First-principles data

LaPdSi (P-6m2), +1.2% uniaxial strain along [1-100]; AM05; density of states N(E) averaged over approximately EF ± 0.2 eV 0.818 states/eV per atom; mean Fermi velocity ⟨vF⟩ 3.559 10⁵ m/s; E_strained − E_unstrained 0.799 meV per atom; uniaxial stress (+ tensile, − compressive) 0.842 GPa
Fe2TiSi (Fm-3m); r²SCAN; Fe 3d orbital occupancy per atom 7.1; Fe 3d-band center vs. VBM (occupied states) -1.82 eV; Ti 3d orbital occupancy per atom 3.0; Ti 3d-band center vs. VBM (occupied states) -2.60 eV; Si 3p orbital occupancy per atom 3.1; Si 3p-band center vs. VBM (occupied states) -4.41 eV
Pnma MoO3(100) on Cmc21 Sr2Nb2O7(010); r2SCAN+rVV10 with HSE06 band edges; valence-band edge of MoO3 above that of Sr2Nb2O7 -2.11 eV; conduction-band edge of MoO3 above that of Sr2Nb2O7 -2.96 eV
LaAgPb (P63mc), electrons; r2SCAN+SOC (remark: The undoped crystal's own electrons and holes change the coefficient by 10 μV/K or more up to 10²¹ per cm³ at 300 K, up to 10²¹ at 600 K and up to 10²¹ at 900 K, and the second set's often at heavier doping and lower temperature too. Those values hang on the overlap, and on giving electrons and holes the same relaxation time. r2SCAN can close a real gap); Seebeck coefficient S at T = 300 K and doping concentration 1e+18 cm⁻³ -40 uV/K; Seebeck coefficient S at T = 300 K and doping concentration 1e+19 cm⁻³ -41 uV/K; Seebeck coefficient S at T = 300 K and doping concentration 1e+20 cm⁻³ -50 uV/K; Seebeck coefficient S at T = 300 K and doping concentration 1e+21 cm⁻³ -42 uV/K
Ba3(BO3)P (P63/mmc), missing oxygen atom (v_O); r2SCAN with HSE06 band edges (remark: further charges may be stable); emission FWHM at 300 K for electron capture in charge state +1 0.59 eV
MgSr2PdO5 (Immm); r²SCAN; density ρ 5.056 g/cm3; mean nearest-neighbour (NN) spacing 2.166 Å; unit-cell parameter a 3.810 Å; lattice constant b 5.703 Å; lattice parameter c 11.67 Å; mean distance between the magnesium site and the 10 closest atoms 2.771 Å
HfTi5N6 (P4/mmm), sulfur substitutional on nitrogen (S_N) (site 3 of 4), 1 in 24; HSE; density of states N(E) averaged over approximately EF ± 0.4 eV 0.318 states/eV per atom
Cu3Al (Pnma); r²SCAN; plasma frequency ωp 6.77 eV; RMS Fermi velocity 8.47 ×10⁵ m/s; ρ·λ 9.54 ×10⁻¹⁶ Ω m²; plasma frequency along the direction where it is lowest 6.59 eV; maximum plasma energy ħω_p 7.01 eV; ρλ along the most favorable axis 8.52 ×10⁻¹⁶ Ω m²
Cr3Si (Pm-3n); GGA-PBE; formation energy -0.34 eV atom⁻¹ [observed: formation enthalpy = -138.1 kJ/mol (A15)]
V in contact with CdSe (000-1); r²SCAN; specific interfacial energy 0.0768 J/m2
ordered Ga0.25Al0.75N (R3m); r²SCAN; unit-cell parameter a 3.113 Å; lattice parameter c 30.51 Å; density ρ 4.023 g/cm3; mean nearest-neighbour (NN) spacing 1.894 Å; shortest Ga–X distance (X in the first shell) 1.927 Å; maximum distance from Ga to its first-shell neighbors 1.960 Å
V3S4 (C2/m), (001) facet; r²SCAN (remark: on the first side of (001), next to V, at a higher saddle than the lowest, with the bond at 1.82 Å); N2 dissociation TS energy (r2SCAN) 0.91 eV
Sr3Pt7B2 (R-3m); r²SCAN; unscreened Drude ħω_p 3.12 eV; smallest principal Drude plasma energy ħω_p 2.47 eV; lowest volume plasmon energy Ep 22.16 eV; quasi-static Q_LSPR (−ε1/ε2) at 633 nm 0.45; solar absorptance αs (opaque) 40 %; visible light transmission (VLT) through a 10 nm film 31 %
HfSn2S3Se3 (R3); r2SCAN+D3(BJ); lowest zone-center optical phonon frequency (negative if imaginary) 60.11 cm^-1
antiperovskite Ca3BiN (Pm-3m), C on Bi's site; r2SCAN with HSE06 band edges; E_ZPL (electron capture, initial charge 0) 0.75 eV; Franck–Condon relaxation energy on electron trapping by the 0 charge state 0.41 eV; average phonon energy for electron capture in charge state 0 36 meV; S (Huang–Rhys, lower bound) for e⁻ capture at q = 0 11.5; classical ΔEb for nonradiative electron capture at charge 0 0.07 eV
Rb3EuF7 (Cm); r²SCAN; effective mass mn* for electrons 17° away from [101] 38 m₀; electron effective mass along the b axis 48 m₀
CaSO4 (Pmn21); r²SCAN; E_hull 31 meV per atom; energy of cohesion 5.09 eV atom⁻¹; density ρ 2.95 g/cm3 [observed: CaSO4 (CaSO4 II (anhydrite), Cmcm): density = 2.96 g/cm³; CaSO4 (Cmcm): cohesive energy = 2887.8 kJ/mol (298 K, standard enthalpy of atomisation)]
Mn2Fe (I4/mmm); r²SCAN (remark: elastically unstable); density ρ 6.71 g/cm3
MnO (I-4m2), (301) facet; r²SCAN (remark: may be polar); surface energy σ 1.25 J/m2
TiNb3CN3 (P3m1); vdW-DF3-opt1; density of states N(E) averaged over approximately EF ± 0.2 eV 0.441 states/eV per atom
TlBa2CuHgO5 (I4mm); r²SCAN; density ρ 7.75 g/cm3; formation energy with respect to competing phases 62 meV per atom; energy of cohesion 4.03 eV atom⁻¹; DOS at the Fermi level 0.14 per eV per atom
Na5H4F (R-3m), +0.5% biaxial strain in the (0001) plane; HSE; theoretical band-gap energy 4.76 eV
Tl2ReF7 (C2/c); r²SCAN; NN Re–F separation 1.93 Å; NN Tl–F separation 2.71 Å
CsSnSe3 (P-1), fluorine substitutional on selenium (F_Se), site 2i at 0.34 0.21 0.95, in the growth that favours it most; r2SCAN+rVV10 with HSE06 band edges (remark: further charges may be stable); formation energy (EF = Eg/2) 0.71 eV
C8H16CuN2O5 (Pmmn); r2SCAN+rVV10 shifted to the HSE06 gap; long-wavelength limit of the optical refractive index n∞ 1.66; electronic part of the relative permittivity (εel) 2.75; real part of the complex refractive index at 589 nm 1.69; static electronic birefringence 0.030; birefringence at 589 nm 0.062; Abbe coefficient 27
Hf3FeZn2 (Cmmm); r²SCAN; Curie transition temperature 454 K; TMF 660 K; Weiss temperature θW 660 K
KNaMnBr4 (P21/m); r2SCAN+U+rVV10 shifted to the HSE06 gap; direct absorption edge (α = 1 μm⁻¹) 4.80 eV; theoretical absorption onset relative to the band gap 0.16 eV; direct absorption edge (α = 10 μm⁻¹) 5.68 eV; absorption coefficient at 589 nm from direct transitions 0.00 per μm; photovoltaic efficiency limit of a 0.5 μm film from direct optical transitions 0.0 %
Cs2AgI3 (Pnma); r2SCAN+rVV10; square root of the a-axis mean-square displacement of I at 298 K 0.176 Å; u_rms(I) along b at 298 K 0.190 Å; u_rms of I along c at 298 K 0.180 Å
Au5ZnSn (P4/mmm); r²SCAN (remark: elastically unstable); density ρ 14.8 g/cm3
SrAgAuAl2 (Imm2); r²SCAN; formation energy -0.43 eV atom⁻¹
cubic CsH (110) on rhombohedral Cs2O (0001); r2SCAN+rVV10; separation work 0.18 J/m2; minimum atom–atom distance between film and substrate 2.88 Å; interfacial dipole energy 0.27 eV
Sr8Ta15PO48 (P1); r2SCANh; theoretical band-gap energy 4.39 eV